Simulation summary

According to HSE, interstitial H in theta-Al2O3 [C2/m] has a metastable transition level ε(+1/0) measured from the VBM of 5.41 eV, a metastable transition level ε(+1/0) measured down from the CBM of 1.15 eV, a metastable transition level ε(0/-1) measured from the VBM of 3.27 eV and a metastable transition level ε(0/-1) measured down from the CBM of 3.30 eV.
According to r²SCAN, Si on Ga's site next to a vacancy of Zn in InGaZnO4 [P2/m] (an ordered alloy) (remark: the host may rearrange around Si_Ga–v_Zn(+2); a lower state of Si_Ga–v_Zn(+2) may be missing) has a metastable transition level ε(+2/+1) measured from the VBM of -0.11 eV.
According to PBE0, Na on Zn's site next to a vacancy of Zn in wurtzite ZnO [P63mc] has a metastable transition level ε(-1/-2) measured from the VBM of 1.58 eV.